1. LaMg6Y5 in Cmmm: DFT (r2SCAN) unit cell volume (24 atoms) 679.9 Å³
2. CaHfO3 in R-3: DFT (PBEsol) volume of the conventional unit cell (hexagonal axes) 399.6 Å³, number of formula units Z 6